DFT results

Compound & Symmetry & Functional & N(E$_{F}$) with SOC [per eV per atom] \\
\hline
orthorhombic Y$_{3}$RhIr$_{2}$In$_{2}$Ge & Amm2, orthorhombic & r²SCAN & 0.60 \\
monoclinic TiSnS$_{4}$ & P2/m, monoclinic & r2SCAN+rVV10 & 0.06 \\
monoclinic Cs$_{2}$InBi$_{2}$ & C2/m, monoclinic & r2SCAN+rVV10 & 0.16 \\
monoclinic RhAuSb$_{4}$ & P2$_{1}$/c, monoclinic & r²SCAN & 0.18 \\